First-principles data

## calcium metavanadate (CaV2O6) in C2/m, temperature: 300
Boltzmann equation in r2SCAN+U results
r2SCAN+U BTE lattice thermal conductivity κ_lat at 300 K, averaged over x, y and z: 4.19 W/mK
smallest eigenvalue of the κ_lat tensor (r2SCAN+U, T = 300 K): 2.48 W/mK
lattice thermal conductivity anisotropy κ_max/κ_min at 300 K (r2SCAN+U): 2.8
mean relative phonon linewidth at 300 K (r2SCAN+U): 3.6 %
relative contribution of phonon coherences to the lattice thermal conductivity at 300 K (BTE, r2SCAN+U): 13.30 %